DFT results

Compound	Space group	Case	Functional	Remark	Result
magnesium hexafluorostannate (MgSnF6)	#148	-	r²SCAN	-	√⟨u²⟩ per Cartesian component for Mg at 0 K 0.051 angstrom; √⟨u²⟩ per Cartesian component for Sn at 0 K 0.034 angstrom; √⟨u²⟩ per Cartesian component for F at 0 K 0.065 angstrom
Sr2Ru4Ge2AsP	Amm2	-	GAM	-	DOS within ~0.4 eV of EF 0.475 states/eV per atom; enthalpy of mixing ΔH_mix from the I4mm end members SrRu2GeP and SrRu2GeAs -1.524 meV atom⁻¹
Co8Fe3Ga4Sc	#166	-	r²SCAN	-	principal EFG component Vzz at the Sc site -0.35 ×10²¹ V/m²; Sc quadrupolar asymmetry parameter ηQ 0.00; Sc quadrupolar coupling constant CQ (absolute value) 1.87 MHz; highest Sc NQR frequency 0.401 MHz
chalcopyrite-type zinc tin phosphide	-	P-on-Zn antisite (P_Zn), in the growth environment that most promotes this defect	r2SCAN with HSE06 band edges	-	midgap formation energy 2.16 eV
Co5Zn	#189	-	r²SCAN	-	spectral width of the indefinite-permittivity range 0.00 eV; average interband ε₂ between 800 and 2500 nm 45
F4GaV	#15	-	r2SCAN+U	-	magnetic Curie temperature 12 K; magnetic transition temperature from mean-field theory (MFT) 29 K; paramagnetic Curie temperature θp 29 K; spin-wave bandwidth 14 meV
CaCu2O4	#88	substitutional Cl impurity at the O site (Cl_O), host decomposition products as atomic reservoirs	r2SCAN with HSE06 band edges	further charges may be stable	midgap formation energy 1.82 eV
Mg4MoRh5	#123	-	r²SCAN	-	ε2 at 0.5 eV excluding the intraband (Drude) term 82; ε2 at 0.75 eV excluding the intraband (Drude) term 38; ε2 at 1 eV excluding the intraband (Drude) term 27; ε2 at 1.25 eV excluding the intraband (Drude) term 28; ε2 at 1.5 eV excluding the intraband (Drude) term 24; ε2 at 2 eV excluding the intraband (Drude) term 18
CGe5Si2	#35	external pressure of 16 GPa	r²SCAN	-	lowest zone-center optical phonon frequency (negative if imaginary) 76.62 cm-1
C3H5AuClN	#11	external pressure of 1 GPa	r2SCAN+D3(BJ)	-	lowest zone-center optical phonon frequency (negative if imaginary) 34.60 cm-1
BaMo2O12P2	#14	-	HSE06	-	electronic contribution to the dielectric constant 3.20; refractive index 1.79; linear birefringence 0.114; below-gap reflectance 0.080; electronic polarizability volume 23.2 Å³ per formula unit
Nb3Al2C (110) on KTaO3 (110)	-	-	r2SCAN+rVV10 with HSE06 band edges	this method failed a lab check: a barrier's change between two metals on one substrate	n-type SBH -0.192 eV; p-type SBH 3.62 eV
CuMoPt2	#47	-	PBEsol	-	calculated band-gap energy 0.00 eV
C2SiTi	#156	uniaxial strain ε = -2% along [0001]	PET-MAD-S 1.6 (machine-learned potential)	-	volume per atom 11.6 Å3/atom
Li2CeN2	P-3m1	-	r2SCAN+SOC	The undoped crystal's own electrons and holes change the coefficient by 10 μV/K or more up to 10¹⁸ per cm³ at 900 K, and the second set's often at heavier doping and lower temperature too. Those values hang on the gap, and on giving electrons and holes the same relaxation time. r2SCAN usually makes a gap too narrow. HSE06 gives these bands a gap of 2.68 eV	thermoelectric power of the undoped crystal at 900 K with density-of-states scattering 776 μV K⁻¹
Al2Sn2Sr3	#71	-	r2SCAN+SOC	The undoped crystal's own electrons and holes change the coefficient by 10 μV/K or more up to 10²¹ per cm³ at 300 K, up to 10²¹ at 600 K and up to 10²¹ at 900 K, and the second set's often at heavier doping and lower temperature too. Those values, of which some even have their sign reversed, hang on the overlap, and on giving electrons and holes the same relaxation time. r2SCAN can close a real gap. HSE06 gives these bands no gap	intrinsic Saa(300 K) -11 μV K⁻¹; intrinsic Saa(600 K) -20 μV K⁻¹; intrinsic Saa(900 K) -28 μV K⁻¹; undoped thermopower at room temperature with ∇T along b 9 μV K⁻¹; undoped thermopower at 600 K with ∇T along b 13 μV K⁻¹; undoped thermopower at 900 K with ∇T along b 14 μV K⁻¹
Al2Ni3Ti	#164	-	r2SCAN+rVV10	92% if the elements aren't told apart	percentage of total facet area from the dominant form in the equilibrium morphology 47 %
ordered GaAs0.875P0.125	#216	substitutional Si impurity at the Ga site (Si_Ga), Wyck. 16e, frac. coords 0.13 0.13 0.13, defect's lowest-energy growth limit	r2SCAN with HSE06 band edges	-	defect formation energy at the valence band maximum (q = +1) -0.42 eV; defect formation energy at the valence band maximum (q = 0) 1.07 eV; defect formation energy at the valence band maximum (q = -1) 3.26 eV
iron(III) antimonate (FeSbO4)	#119	-	r2SCAN+U	-	linear pressure coefficient of Eg 33.8 meV/GPa; calculated band gap volume deformation potential -5.50 eV; calculated direct-gap volume deformation potential aV -5.58 eV; d ln M/d ln V 0.10; bulk modulus B 162 GPa
BaZnP2	I4/mmm	-	r²SCAN	-	ε2 at 0.5 eV excluding the intraband (Drude) term 5.6; ε2 at 0.75 eV excluding the intraband (Drude) term 4.6; ε2 at 1 eV excluding the intraband (Drude) term 7.8; ε2 at 1.25 eV excluding the intraband (Drude) term 3.5; ε2 at 1.5 eV excluding the intraband (Drude) term 2.5; ε2 at 2 eV excluding the intraband (Drude) term 1.9
strontium astatide (SrAt2)	#164	-	HSE06	-	calculated smallest direct gap 3.71 eV; calculated Eg (with SOC) 2.79 eV; calculated lowest direct bandgap including spin-orbit interaction 2.79 eV
Al0.5Ga0.5As0.3125P0.6875/In0.3125Al0.5Ga0.1875P on GaAs(001)	-	-	HSE06+SOC	-	ΔEv (first layer relative to the second layer) 0.222 eV; calculated energy gap of the first layer 1.825 eV; calculated energy gap of the second layer 2.069 eV
FRhSe	#156	-	HSE06+SOC	-	ni(900 K) 2.9e+15 per cm³
AsLa2N	#13	-	r2SCAN+rVV10	-	convex hull distance ΔE_hull 131 meV atom⁻¹; E_coh 5.66 eV/atom; calculated density 5.99 g/cm^3